First-principles data

Within DFT (r2SCAN), orthorhombic FrK4Br5 (Immm, orthorhombic) (+1.2% [010] uniaxial strain) is found to have a distance from Fr to its farthest first-shell neighbor of 3.633 Å and an average strain perpendicular to the loading direction of -0.142 %.